{"formula": "CaMgSn5", "sg": "Cmmm, no. 65", "xc": "DFT (r2SCAN)", "interband part of Im ε(ω) at a photon energy of 0.5 eV": 118, "interband part of Im ε(ω) at a photon energy of 0.75 eV": 65, "interband part of Im ε(ω) at a photon energy of 1 eV": 50, "interband part of Im ε(ω) at a photon energy of 1.25 eV": 49, "interband part of Im ε(ω) at a photon energy of 1.5 eV": 36, "interband part of Im ε(ω) at a photon energy of 2 eV": 23}